DFT results

HSE predicts that delta-aluminum oxyhydroxide (space group Pmn21, #31) has a total spin moment of 0.00 μB/formula unit. r²SCAN gives Cu12As4S13 (space group I-43m) (remark: the magnetic order is undecided) a total magnetic moment per formula unit of 1.78 μB. HSE06+D3 predicts that gamma-gallium selenide (space group R3m, #160) has a magnetic moment of 0.00 μB/formula unit. r²SCAN+rVV10 predicts that LiTiNSe (space group Pmmn, #59) has a net moment per formula unit of 0.00 μB. vdW-DF3-opt2 gives Ni2MnGa (space group Fm-3m) a net moment of 4.03 μB/formula unit. r²SCAN gives Mg6CuAg2In2Al (space group P4/mmm, #123) a net moment per formula unit of 0.00 μB. PBEsol+U gives Lu2NiO4 (space group Fmmm, #69) a magnetic moment per formula unit of 0.00 μB. r²SCAN gives Na2MnTeO6 (space group R3) a total spin moment of 0.00 μB/formula unit. r²SCAN+rVV10 predicts that IrAl31Bi16Sb16 (space group C2, #5) has a total magnetization of 0.00 μB per formula unit. r²SCAN gives LaMgGe (space group P4/nmm, #129) a magnetic moment of 0.82 μB per formula unit. DFT-LDA gives Mn2GeCl6 (space group P-31m, #162) (remark: another spin order may be lower) a magnetic moment of 10.00 μB per formula unit. r²SCAN gives Nd3ZnAlO7 (space group P63) (remark: 4f moments left out) a magnetic moment per formula unit of 0.00 μB. HSE gives ZnAlON (space group Pmc21, #26) a net moment of 0.00 μB/formula unit. r²SCAN predicts that Rb3Sb7 (space group P63mc, #186) has a magnetic moment per formula unit of 0.00 μB. r²SCAN predicts that MoGaGe (space group P6122, #178) has a total magnetic moment of 0.00 μB per formula unit. r²SCAN predicts that NbNi9Ga2 (space group P4/mmm, #123) has a magnetic moment of 0.78 μB per formula unit. r²SCAN+rVV10 gives AgHg2O2F (space group C2/m, #12) a magnetic moment of 0.00 μB per formula unit. r²SCAN+rVV10 gives Na8Au2Te5Cl30 (space group P-1, #2) a magnetic moment of 0.00 μB/formula unit. GGA-PBEsol gives Fe2PtCo2Ni2 (space group C2/m, #12) (remark: another spin order may be lower) a net moment of 10.32 μB/formula unit. r²SCAN gives Ru2TaSn (space group I4/mmm) a total magnetization of 0.00 μB per formula unit. r²SCAN gives ZnGa5ZrN7 (space group P21, #4) a magnetic moment of 0.00 μB/formula unit. r²SCAN predicts that CaPtGe (space group I41md, #109) has a net moment per formula unit of 0.00 μB. r²SCAN+U+rVV10 gives Cu2FeGa3O7 (space group R3m) a magnetic moment of 0.00 μB/formula unit. r²SCAN predicts that Au5Ga2 (space group Pnma, #62) has a total magnetic moment per formula unit of 0.00 μB.